Calculated properties

MgHoPS [P3m1], ISPIN = 1 by r2SCAN+rVV10 → volume per atom 22.9 Å³/atom
Y4RuSn [C2/c] by r2SCAN meta-GGA → ΔH_f -0.51 eV atom⁻¹
Ba4Sc3UO12 [Im-3m] by r2SCAN meta-GGA → volume magnetization μ_0M 0.039 T, spin polarization at the Fermi level -100 %
Cu2ZnGeTe4 [I-42m], Ir substituting for Zn, 1 in 5 by SevenNet-l3i5 (machine-learned potential) → energy of substitution 1.99 eV
Cu2Rh4Y2B [I4/mmm] by r2SCAN meta-GGA → average Bader volume per Y atom 13.0 Å^3, average Bader volume per Rh atom 18.4 Å^3, average Bader volume per Cu atom 13.3 Å^3, average Bader volume per B atom 7.1 Å^3
rock-salt LaN [Fm-3m] by r2SCAN meta-GGA → G 72 GPa, E 183 GPa
PtIrCo6 [P-6m2] by r2SCAN meta-GGA → Co-site μ_spin magnitude (incl. SOC) 2.03 Bohr magnetons, Ir-site μ_spin magnitude (incl. SOC) 0.72 Bohr magnetons, Pt-site μ_spin magnitude (incl. SOC) 0.42 Bohr magnetons, total spin moment (SOC included) 12.43 μB per formula unit
W2CrTeO12 [P1] by r2SCAN meta-GGA → volume per atom 12.1 Å³/atom
VAuF6 [R-3], +3% axial strain in the [0001] direction by r2SCAN meta-GGA → energy difference ΔE with respect to the unstrained lattice 0.297 meV/atom, applied uniaxial stress (σ > 0 for tension) 0.410 GPa
LuLiK2Sb2 [Ibam] by r2SCAN+rVV10 → absolute value of the nuclear quadrupole coupling constant of lithium 0.055 MHz, max. NQR freq. (Li) 0.030 MHz, zz component of the Lu electric-field-gradient tensor in its principal axis system 9.49 ×10²¹ V/m², (V_xx − V_yy)/V_zz at the Lu site 0.92, absolute value of the nuclear quadrupole coupling constant of lutetium 801 MHz, max. NQR freq. (Lu) 156 MHz
C13H13O5PW [P-1] by r2SCAN+rVV10 → E_above_hull 324 meV/atom, cohesive energy (E_coh) 5.05 eV atom⁻¹, density 2.23 g/cm3, SOC-corrected formation energy -0.293 eV atom⁻¹
Hf2TiO6 [P-1] by r2SCAN meta-GGA → Wulff-averaged surface energy 0.93 J/m^2, area fraction of the dominant facet family in the Wulff shape 31 %, ECS flatness 1.18, elongation of the Wulff polyhedron 1.37, equilibrium crystal shape (ECS) sphericity Ψ 0.85, formation energy ΔE_f for a 5 nm crystallite -3.499 eV atom⁻¹
RuTi2Si2 [P4/mbm] by PET-OMat-S (machine-learned potential) → lowest q = 0 optical phonon frequency ν_opt (minus sign if imaginary) 88.44 cm⁻¹
VSe [P63/mmc], +1% isotropic strain within the (0001) plane by HSE06 hybrid DFT (remark: not the ground state) → maximum atom-resolved spin moment 2.746 Bohr magnetons, energy difference ΔE with respect to the unstrained lattice 1.843 meV/atom, average in-plane stress (tensile positive) 1.507 GPa
Al3Ga2Ag4 [P3m1] by r2SCAN meta-GGA → Ag 4d partial density of states at the Fermi level per eV per Ag atom 0.054, Ga 4s partial density of states at the Fermi level per eV per Ga atom 0.12, Ga 4p partial density of states at the Fermi level per eV per Ga atom 0.28, Al 3p partial density of states at the Fermi level per eV per Al atom 0.31
MgSrBaTeO6 [F-43m] by r2SCAN meta-GGA (remark: signs depend on the cell's orientation) → ionic part of the EO coefficient r41 -1.07 pm/V